Within r2SCAN, Pd5Ge2 (C2/c) is found to have a product of resistivity and electron mean free path along the least favourable axis of 30.2 ×10⁻¹⁶ Ω m². Within r2SCAN+rVV10, a film of Y2MoO6(100) (C2/c) on Cu2ZnSnS4(100) (I-4) is found to have a shortest interfacial contact distance of 1.93 Å. Within r2SCAN with HSE06 band edges, the interface between Ag3Pt and a-ZrO2 (remark: a learned potential made the glass; doubtful) is found to have a p-type Schottky barrier height of 3.64 eV. Within r2SCAN, the Ti2TcSi2 (221) surface (P4/mbm) is found to have a surface energy γ of 2.15 J/m². SrGaAs (Pnma) was studied in r2SCAN+SOC (remark: The undoped crystal's own electrons and holes change the coefficient by 10 μV/K or more up to 10²⁰ per cm³ at 300 K, up to 10²⁰ at 600 K and up to 10²⁰ at 900 K, and the second set's often at heavier doping and lower temperature too. Those values hang on the overlap, and on giving electrons and holes the same relaxation time. r2SCAN can close a real gap. HSE06 gives these bands no gap), where its undoped electrical conductivity over relaxation time at room temperature equals 15 ×10¹⁸ per Ω m s, its undoped electrical conductivity over relaxation time at 600 K equals 21 ×10¹⁸ per Ω m s and its undoped electrical conductivity over relaxation time at 900 K equals 28 ×10¹⁸ per Ω m s. Within r2SCAN+rVV10 with HSE06 band edges, Fm-3m TaN(100) on Fm-3m ScN(100), fit 2 (remark: this method failed a lab check: a barrier's change between two metals on one substrate) is found to have an n-type Schottky barrier height of -0.180 eV and a p-type Schottky barrier height of 1.10 eV. A Sb-for-Si substitution paired with a Sb-for-Si substitution (SbSi–SbSi) in zinc-blende Si0.5Ge0.5 (F-43m) (compositionally ordered alloy) was studied in r2SCAN, where its minimum energy found with respect to the nearest pair for charge +2 and defect–defect distance 5.55 Å equals -0.10 eV. Within r2SCAN, WFeIr2 (I4/mmm) is found to have a logarithmic derivative of the magnetic moment with respect to volume of 1.06 and a modulus of hydrostatic compression of 307 GPa. Within vdW-DF-cx, SrCa2LaNi (P4/mmm) (-0.75% biaxial strain in the (100) plane) is found to have a volume per atom of 34.5 Å^3/atom. ZnSnSb2(110) (I-42d) on a CaB2O4(101) (Pbcn) substrate was studied in r2SCAN+rVV10 with HSE06 band edges, where its valence band offset of ZnSnSb2 with respect to CaB2O4 equals 4.07 eV and its conduction band offset of ZnSnSb2 with respect to CaB2O4 equals -2.79 eV. a-Si52H48 (ρ = 2.115 g/cm³) was studied in r2SCAN+rVV10 (remark: a learned potential made the glass), where its minimum thermal conductivity κ_min at room temperature from the Cahill model equals 1.3 W/m-K, its Cahill-Pohl minimum thermal conductivity at high temperature equals 1.6 W/m-K, its longitudinal sound velocity equals 7.02 km/s and its shear wave speed equals 3.81 km/s. Within PBEsol, MgHfCu4 (F-43m) is found to have a lowest zone-centre optic mode frequency (negative when imaginary) of 112.8 1/cm. Within r2SCAN, Na2HgIn3 (Pmm2) is found to have a width of the hyperbolic frequency range of 0.00 eV and a mean interband ε″ (800–2500 nm) of 21. Within r2SCAN+rVV10, C7H10CuF6NS2 (C2/c) is found to have a number of 2p electrons per nitrogen atom in filled states of 3.2, a centre of gravity of the occupied N 2p states with respect to the top of the valence band of -5.59 eV, a number of 1s electrons per hydrogen atom in filled states of 0.7, a centre of gravity of the occupied H 1s states with respect to the top of the valence band of -4.82 eV, a number of 3d electrons per copper atom in filled states of 9.4 and a centre of gravity of the occupied Cu 3d states with respect to the top of the valence band of -2.67 eV. Within vdW-DF-cx, TiWMoCo (Imm2) (lattice fixed to that of TiNbMoCo) is found to have a density of electronic states g(E) within roughly 0.2 eV on either side of the Fermi level of 1.083 states/eV per atom, an average Fermi velocity of 2.978 10⁵ m/s, a spin polarization ratio near the Fermi energy of 9.24 % and a maximum site-projected spin moment of 1.021 Bohr magnetons. Y2RuIn3 (P63/mmc) was studied in r2SCAN, where its optical absorption per unit volume of a small spherical particle in water between 400 and 700 nm equals 14 μm²/μm³ and its optical absorption per unit volume of a small spherical particle in water between 700 and 1350 nm equals 4.7 μm²/μm³.